Computed values

Compound, Symmetry, Case, Theory, Remark, Formation energy with the Fermi level at midgap [eV]
MgB2C2, Cmce, "P on C's site, site 8f at 0 0.08 0.77, in the growth that favours it most", r2SCAN with HSE06 band edges, -, 2.31
Be₂SeS, "I4̄2d, No. 122", "Li_Be defect, growth conditions most conducive to defect formation", r2SCAN with HSE06 band edges, further charges may be stable, 0.34
Rb₂Hg₃S₄, "Ibam, No. 72", "V_Rb defect, growth conditions most conducive to defect formation", r2SCAN+rVV10 with HSE06 band edges, further charges may be stable, 0.53
YSc₃Se₆, "P2₁/m, No. 11", "Scᵢ defect, growth conditions most conducive to defect formation", r2SCAN with HSE06 band edges, further charges may be stable, -1.00
TlLuTe₂, "R3̄m, No. 166", "Tlᵢ defect, growth conditions most conducive to defect formation", r2SCAN+rVV10 with HSE06 band edges, -, 2.09
MgCd₄Se₅, "I4̄, No. 82", "Li_Cd defect, growth conditions most conducive to defect formation", r2SCAN+rVV10 with HSE06 band edges, -, 0.42
monoclinic MgWO₄, -, "F_O defect, Wyckoff position 4g (0.28, 0.39, 0.06), chemical potential limit giving the lowest defect formation energy", r2SCAN with HSE06 band edges, further charges may be stable, -0.46
BaBiSbO₆, "P3̄1c, No. 163", "N_O defect, in equilibrium with the host's decomposition products", r2SCAN with HSE06 band edges, -, 6.15